compound; space group; functional; remark; result
YCI; C2/m; PBE+D3(BJ); -; "unit-cell volume (Z = 4) 286.0 Å³; volume per atom 23.83 Å³"
Cu₈CaBaP₄; C2/m, #12; PET-OMat-S (machine-learned potential); -; "conventional cell volume 463.6 Å³; number of formula units Z 2"
FeLiI₄; P2/m, #10; rev-vdW-DF2; -; "conventional cell volume 184.9 Å³; number of formula units Z 1"
Pt₃Mn₂; I4/mmm, #139; DFT (PBEsol); not the ground state; "cell volume 143.9 Å³; number of atoms in the cell 10"